Calculations on Ta2WN3 (space group Cm) with PBEsol yield a volume of the conventional unit cell of 125.1 Å³ and a number of atoms in the cell of 12.